Computed values

formula	space group	method	result
BaAg₂Si₂	I4/mmm	DFT (LDA)	cell volume 203.0 Å³; number of formula units Z 2
ScGa2S4	R-3m	r2SCAN+rVV10	volume of the unit cell (hexagonal axes) 441.0 Å³; number of atoms in the cell 21
TiAlV₂Pd₁₂	I4/mmm	MACE-MPA-0 (machine-learned potential)	unit-cell volume (32 atoms) 479.9 Å³
RaSrAt4	P21/m	r2SCAN+rVV10	unit cell volume 540.0 Å³; number of formula units Z 2; volume per atom 45.00 Å³
lisiguangite (BiCuPtS₃)	-	r2SCAN+rVV10	cell volume 476.2 Å³; number of formula units Z 4; volume per atom 19.84 Å³
V₂IrC	R3m	DFT (r2SCAN)	unit cell volume (hexagonal axes) 136.6 Å³; number of formula units Z 3
KTiS₂	R3̄m	r2SCAN+rVV10	unit cell volume (hexagonal axes, Z = 3) 247.7 Å³; volume per atom 20.64 Å³
Lu6Bi2O	Fm-3m	MACE-MPA-0 (machine-learned potential)	volume of the unit cell 844.6 Å³; number of formula units Z 4